Within DFT-r2SCAN, a (101̄4) slab of ilmenite magnesium titanate (top layer O, then 2 O) is found to have an energy of filled surface states above the top of the valence band of 0.42 eV and a scalar surface stress ½ Tr f (positive if tensile) of 1.5 N/m.
Within DFT-r2SCAN, a (100) slab of usovite (Al₂MgCaBa₂F₁₄) (top layer F, then Ba) is found to have an energy of filled surface states above the top of the valence band of 0.27 eV and a scalar surface stress ½ Tr f (positive if tensile) of 0.4 N/m.
Within DFT-r2SCAN, a (110) slab of pyrochlore yttrium hafnate in Fd3̄m, #227 (top layer a half-occupied layer of O, then a half-occupied layer of YHf, a half-occupied layer of O and YHfO₃) is found to have an energy of filled surface states above the top of the valence band of 0.12 eV and a scalar surface stress ½ Tr f (positive if tensile) of 3.8 N/m.
Within DFT-r2SCAN, a (110) slab of AlInN₂ in Pmc2₁, #26 (top layer AlInN2, then AlInN2) is found to have an energy of filled surface states above the top of the valence band of 0.20 eV, an unoccupied surface-state position below the conduction band edge of 0.24 eV and a scalar surface stress ½ Tr f (positive if tensile) of -1.2 N/m.
A (011) slab of ZnDyCsSe₃ in Cmcm, #63 (top layer Zn, then Se, Se, Se and Cs) was studied in r2SCAN+rVV10 (remark: 4f levels left out), where its energy of filled surface states above the top of the valence band equals 0.12 eV and its scalar surface stress ½ Tr f (positive if tensile) equals 0.3 N/m.
A (101̄) slab of WCuO₃F₂ in P2₁/m, #11 (top layer 2 F, then W) was studied in DFT-r2SCAN, where its energy of filled surface states above the top of the valence band equals 0.15 eV, its unoccupied surface-state position below the conduction band edge equals 0.63 eV and its scalar surface stress ½ Tr f (positive if tensile) equals 0.8 N/m.
Within DFT-r2SCAN, the (10-12) surface of BaReH9 in P63/mmc (ending in H over 2 H and 2 H) is found to have an energy of filled surface states above the top of the valence band of 0.24 eV and a scalar surface stress ½ Tr f (positive if tensile) of 0.5 N/m.
Within r2SCAN+rVV10, a (221̄) slab of C₁₂H₁₆CaK₂N₁₂O₁₆ in C2/m, #12 (top layer HO (out of HON), then H (out of C₂H₂ON), CN (out of CHN), HO₂, a half-occupied layer of K₂C₂, HON, H (out of CHN), C₂HON (out of C₂H₂ON), N (out of HON) and CHON) is found to have an energy of filled surface states above the top of the valence band of 0.18 eV and a scalar surface stress ½ Tr f (positive if tensile) of 0.2 N/m.
Within DFT-r2SCAN, the (010) surface of SrAlO(BO3) in Pccn (ending in O over Sr, O and B) is found to have an energy of filled surface states above the top of the valence band of 0.12 eV and a scalar surface stress ½ Tr f (positive if tensile) of 0.0 N/m.
A (112̄0) slab of KCdZn₂B₂O₆F in P3̄1c, #163 (top layer O, then O) was studied in DFT-r2SCAN, where its energy of filled surface states above the top of the valence band equals 0.98 eV and its scalar surface stress ½ Tr f (positive if tensile) equals 0.7 N/m.
Within DFT-r2SCAN, a (101) slab of strontianite (strontium carbonate) in Pnma, #62 (top layer 2 O, then SrC) is found to have an energy of filled surface states above the top of the valence band of 0.31 eV and a scalar surface stress ½ Tr f (positive if tensile) of 0.2 N/m.
Within r2SCAN+U, the (001) surface of RbNa7Co2O6 in C2/m (ending in half a plane of Rb over NaO) is found to have an energy of filled surface states above the top of the valence band of 0.14 eV and a scalar surface stress ½ Tr f (positive if tensile) of 0.4 N/m.
The (10-14) surface of calcite-type GaBO3 in R-3c (ending in O over GaBO) was studied in DFT-r2SCAN, where its energy of filled surface states above the top of the valence band equals 0.74 eV, its unoccupied surface-state position below the conduction band edge equals 0.29 eV and its scalar surface stress ½ Tr f (positive if tensile) equals 2.7 N/m.
A (210) slab of V₂CrKO₇ in P2/c, #13 (top layer O, then O and O) was studied in r2SCAN+U, where its energy of filled surface states above the top of the valence band equals 0.44 eV and its scalar surface stress ½ Tr f (positive if tensile) equals 0.8 N/m.
A (110) slab of alpha-PbO2-type magnesium fluoride (top layer F, then Mg) was studied in DFT-r2SCAN, where its energy of filled surface states above the top of the valence band equals 0.75 eV, its unoccupied surface-state position below the conduction band edge equals 0.11 eV and its scalar surface stress ½ Tr f (positive if tensile) equals -0.1 N/m.
Within DFT-r2SCAN, a (101̄4) slab of Be₂BO₃F in R3̄c, #167 (top layer O, then Be) is found to have an energy of filled surface states above the top of the valence band of 0.43 eV and a scalar surface stress ½ Tr f (positive if tensile) of -0.1 N/m.